Computed values

moganite-type aluminum orthophosphate in P2/c, fluorine interstitial (Fᵢ) by r²SCAN, against HSE06's band edges → acceptor level above the VBM 2.62 eV, depth of the defect's deepest level from the nearer band edge 2.62 eV
Be2C in Fm-3m, B on C's site by a hydrogen-like model (on r²SCAN's band mass) (remark: a hydrogen-like estimate) → acceptor level above the VBM 0.05 eV, depth of the defect's deepest level from the nearer band edge 0.05 eV
orthorhombic ordered GeSe₀.₅S₀.₅ in Pmc2₁, arsenic-on-selenium substitution (As_Se) by a hydrogen-like model (on r²SCAN+rVV10's band mass) (remark: a hydrogen-like estimate) → acceptor level above the VBM 0.05 eV, depth of the defect's deepest level from the nearer band edge 0.05 eV
monoclinic Cd₂Te₃Zn in Cc, cobalt-on-cadmium substitution (Co_Cd) by r²SCAN+rVV10, against HSE06's band edges → acceptor level above the VBM 1.43 eV, depth of the defect's deepest level from the nearer band edge 0.33 eV
tetragonal germanium(IV) sulfide in I4̄2d, neon interstitial (Neᵢ) by r²SCAN, against HSE06's band edges → acceptor level above the VBM 3.20 eV, depth of the defect's deepest level from the nearer band edge 0.50 eV